crystal & symmetry & functional & energy above hull [meV/atom] & cohesive energy [eV/atom] & states at Fermi level [per eV per atom] & unenhanced Sommerfeld coefficient [mJ/(mol K²)] & density [g/cm³] \\
\hline
LaSc3 & Imm2 & r²SCAN & 98 & 3.91 & 1.45 & 13.68 & 4.11 \\